Crystal & Symmetry & Case & Functional & Result \\
\hline
ScNi$_2$(111) [Fd$\bar{3}$m]/Ba$_2$MgWO$_6$(100) [Fm$\bar{3}$m] stack & - & - & r2SCAN+rVV10 & shortest distance across 2.12 Å; interface dipole -0.81 eV \\
Pt4NiPd3Si4 & I-42m & - & DFT-PBEsol & lowest optical phonon at the zone centre (negative if imaginary) 45.49 cm⁻¹ \\
MoPt & Pmma & +0.5% uniaxial strain along [001] & DFT-PBEsol & calculated band gap 0.0 eV \\
Na$_2$S$_6$Sb$_2$U & C2/m & - & r2SCAN+rVV10 & electron density of states mass 13 m_e; effective density of conduction states at 300 K 1.2e+21 per cm³; distance to the next conduction band of its spin 0.27 eV; hole mass 2.8 m_e; hole density of states mass 4.8 m_e; effective density of valence states at 300 K 2.6e+20 per cm³ \\